Simulation summary

| crystal | symmetry | system | functional | remark | result |
|---|---|---|---|---|---|
| monoclinic HfO2 | P21/c | In on Hf's site next to Si on Hf's site | HSE06 | - | (1-/0) defect level above the top of the valence band 1.12 eV; (1-/0) defect level below the bottom of the conduction band 4.57 eV |
| Ca4NiO6 | R-3c, no. 167 | neodymium dopant on a calcium site, on the 18e position, fractional coordinates 0.37, 0, 0.25 | r2SCAN with HSE06 band edges | further charges may be stable; 4f levels left out | (0/1+) defect level above the top of the valence band 2.12 eV; (0/1+) defect level below the bottom of the conduction band 0.92 eV |
| BaAs2 | Pc, no. 7 | tin dopant on an arsenic site, Wyckoff site 2a, x = 0.9, y = 0.35, z = 0.71 | DD-RSH-CAM | - | (0/1+) defect level above the top of the valence band 0.26 eV; (0/1+) defect level below the bottom of the conduction band 0.53 eV; (1-/0) defect level above the top of the valence band 0.41 eV; (1-/0) defect level below the bottom of the conduction band 0.38 eV |
| YPS | Pnma, no. 62 | vacant phosphorus site | r2SCAN with HSE06 band edges | - | (0/1+) defect level above the top of the valence band 0.32 eV; (0/1+) defect level below the bottom of the conduction band 0.58 eV; (1-/0) defect level above the top of the valence band 0.45 eV; (1-/0) defect level below the bottom of the conduction band 0.45 eV |
| wurtzite AlN | P63mc | O on N's site next to O on N's site | r2SCAN | - | (0/2+) defect level above the top of the valence band 3.74 eV; (2-/0) defect level above the top of the valence band 4.90 eV |
| LiAsSe2 | Cc, no. 9 | tin dopant on an arsenic site | r2SCAN with HSE06 band edges | - | (1-/0) defect level above the top of the valence band 0.69 eV; (1-/0) defect level below the bottom of the conduction band 0.59 eV |
| MgZn3Se4 | P-43m, no. 215 | aluminum dopant on a zinc site | HSE06 | - | (0/1+) defect level above the top of the valence band 2.61 eV; (0/1+) defect level below the bottom of the conduction band 0.03 eV |
| galena (PbS) | Fm-3m, no. 225 | bismuth dopant on a lead site | r2SCAN+rVV10 with HSE06 band edges | further charges may be stable | (0/1+) defect level above the top of the valence band 0.80 eV; (0/1+) defect level below the bottom of the conduction band 0.00 eV |
| alpha-Al2O3 | R-3c, no. 167 | titanium dopant on an aluminum site next to a gallium dopant on an aluminum site | PBE0 | - | (0/1+) defect level above the top of the valence band 4.46 eV; (1-/0) defect level above the top of the valence band 6.64 eV; (3-/1-) defect level above the top of the valence band 8.18 eV |
| Li2Ba2SbAs | P-6m2, no. 187 | carbon dopant on an arsenic site | r2SCAN+rVV10 with HSE06 band edges | - | (0/2+) defect level above the top of the valence band 0.18 eV; (0/2+) defect level below the bottom of the conduction band 1.16 eV; (1-/0) defect level above the top of the valence band 0.83 eV; (1-/0) defect level below the bottom of the conduction band 0.51 eV |
| MgCdSe2 | R3m | Dy on Cd's site | HSE06 | 4f levels left out | (0/1+) defect level above the top of the valence band 2.27 eV; (0/1+) defect level below the bottom of the conduction band 0.04 eV |
| CaAg2O4 | I41/a | La on Ca's site | DD-RSH-CAM | further charges may be stable | (0/1+) defect level above the top of the valence band 2.54 eV; (0/1+) defect level below the bottom of the conduction band 0.43 eV |
| La3CuSiSe7 | P6_3, no. 173 | chromium dopant on a copper site | HSE06 | - | (1+/2+) defect level above the top of the valence band 0.76 eV; (1+/2+) defect level below the bottom of the conduction band 1.51 eV; (0/1+) defect level above the top of the valence band 1.44 eV; (0/1+) defect level below the bottom of the conduction band 0.84 eV |
| BaIn2Se4 | Fddd | La on Ba's site, site 8a at 0.12 0.12 0.12 | HSE06 | further charges may be stable | (0/1+) defect level above the top of the valence band 2.63 eV; (0/1+) defect level below the bottom of the conduction band 0.04 eV |
| Mg2TeSe | Cm, no. 8 | vacant selenium site, Wyckoff site 2a, x = 0.93, y = 0, z = 0.29 | DD-RSH-CAM | - | (0/2+) defect level above the top of the valence band 2.04 eV; (0/2+) defect level below the bottom of the conduction band 1.71 eV; (1-/0) defect level above the top of the valence band 3.24 eV; (1-/0) defect level below the bottom of the conduction band 0.50 eV |
| MgHgCd2S4 | I-42m, no. 121 | vacant magnesium site | HSE06 | - | (2+/4+) defect level above the top of the valence band 0.27 eV; (2+/4+) defect level below the bottom of the conduction band 1.94 eV; (0/2+) defect level above the top of the valence band 0.88 eV; (0/2+) defect level below the bottom of the conduction band 1.34 eV; (2-/0) defect level above the top of the valence band 1.37 eV; (2-/0) defect level below the bottom of the conduction band 0.85 eV |
| KAg5S3 | P-62c, no. 190 | vacant silver site, 6g (0.47, 0, 0) | HSE06 | further charges may be stable | (1-/1+) defect level above the top of the valence band 0.18 eV; (1-/1+) defect level below the bottom of the conduction band 1.02 eV |
| monoclinic RbTaO3 | C2/m | C on O's site, site 4i at 0.12 0 0.45 | DD-RSH-CAM | - | (3+/4+) defect level above the top of the valence band 3.19 eV; (3+/4+) defect level below the bottom of the conduction band 3.81 eV; (2+/3+) defect level above the top of the valence band 4.28 eV; (2+/3+) defect level below the bottom of the conduction band 2.71 eV; (1+/2+) defect level above the top of the valence band 4.29 eV; (1+/2+) defect level below the bottom of the conduction band 2.70 eV |
| In(SeO3)(OH) | P-1, no. 2 | zirconium dopant on an indium site, 2i site at (0.31, 0.69, 0.49) | HSE06 | - | (1-/1+) defect level above the top of the valence band 4.09 eV; (1-/1+) defect level below the bottom of the conduction band 1.07 eV |
| AgC6F5 | Cmcm, no. 63 | hydrogen interstitial defect | DD-RSH-CAM | - | (0/1+) defect level above the top of the valence band 0.72 eV; (0/1+) defect level below the bottom of the conduction band 5.12 eV; (1-/0) defect level above the top of the valence band 3.91 eV; (1-/0) defect level below the bottom of the conduction band 1.93 eV |
| wurtzite-derived Mg2SbN3 | Cmc2_1, no. 36 | antimony-on-magnesium antisite | DD-RSH-CAM | further charges may be stable | (1+/3+) defect level above the top of the valence band 2.03 eV; (1+/3+) defect level below the bottom of the conduction band 1.30 eV; (0/1+) defect level above the top of the valence band 3.28 eV; (0/1+) defect level below the bottom of the conduction band 0.04 eV |
| delta-GeS2 | I41/acd | Cl on S's site, site 16d at 0 0.25 0.01 | HSE06 | - | (0/1+) defect level above the top of the valence band 2.06 eV; (0/1+) defect level below the bottom of the conduction band 1.30 eV; (1-/0) defect level above the top of the valence band 2.17 eV; (1-/0) defect level below the bottom of the conduction band 1.18 eV |
| MgS2O7 | P-1 | C on O's site, site 2i at 0.22 0.52 0.86 | HSE06 | - | (1+/2+) defect level above the top of the valence band 1.89 eV; (1+/2+) defect level below the bottom of the conduction band 5.98 eV; (0/1+) defect level above the top of the valence band 2.99 eV; (0/1+) defect level below the bottom of the conduction band 4.88 eV; (1-/0) defect level above the top of the valence band 4.23 eV; (1-/0) defect level below the bottom of the conduction band 3.64 eV |
| RuPS | P2_1/c, no. 14 | vacant ruthenium site | r2SCAN with HSE06 band edges | further charges may be stable | (0/1+) defect level above the top of the valence band 0.67 eV; (0/1+) defect level below the bottom of the conduction band 0.56 eV; (1-/0) defect level above the top of the valence band 0.88 eV; (1-/0) defect level below the bottom of the conduction band 0.35 eV; (2-/1-) defect level above the top of the valence band 1.11 eV; (2-/1-) defect level below the bottom of the conduction band 0.12 eV |
| HgCd2Te2Se | Cmc2_1, no. 36 | nitrogen dopant on a tellurium site | HSE06 | - | (1-/0) defect level above the top of the valence band 0.03 eV; (1-/0) defect level below the bottom of the conduction band 0.98 eV |
| SrTaF7 | P2_1/m, no. 11 | titanium dopant on a tantalum site | DD-RSH-CAM | - | (0/1+) defect level above the top of the valence band 2.53 eV; (0/1+) defect level below the bottom of the conduction band 9.19 eV; (1-/0) defect level above the top of the valence band 4.67 eV; (1-/0) defect level below the bottom of the conduction band 7.04 eV; (2-/1-) defect level above the top of the valence band 9.11 eV |
| Sr4CaO5 | I4/m | Li on Ca's site | r2SCAN with HSE06 band edges | further charges may be stable | (1-/0) defect level above the top of the valence band 0.88 eV; (1-/0) defect level below the bottom of the conduction band 4.01 eV |
| Sr2YAlTe5 | Cmc2_1, no. 36 | vacant tellurium site, Wyckoff site 4a, x = 0, y = 0.5, z = 0.42 | HSE06 | further charges may be stable | (0/2+) defect level above the top of the valence band 0.84 eV; (0/2+) defect level below the bottom of the conduction band 0.93 eV |
| β-Y2Si2O7 | - | vacant silicon site | r2SCAN with HSE06 band edges | further charges may be stable | (4-/2-) defect level above the top of the valence band 3.59 eV; (4-/2-) defect level below the bottom of the conduction band 3.00 eV |
| Zr2SeS3 | C2/m, no. 12 | zirconium self-interstitial | r2SCAN+rVV10 with HSE06 band edges | further charges may be stable | (0/1+) defect level above the top of the valence band 1.33 eV; (0/1+) defect level below the bottom of the conduction band 0.01 eV |
| titanite (CaTiSiO5) | C2/c, no. 15 | vacant titanium site | HSE06 | - | (1-/1+) defect level above the top of the valence band 2.04 eV; (1-/1+) defect level below the bottom of the conduction band 2.65 eV |
| HgCdTe2 | Pmn2_1, no. 31 | nitrogen dopant on a tellurium site, Wyckoff site 2a, x = 0, y = 0.42, z = 0.87 | HSE06 | - | (1-/0) defect level above the top of the valence band 0.04 eV; (1-/0) defect level below the bottom of the conduction band 0.68 eV |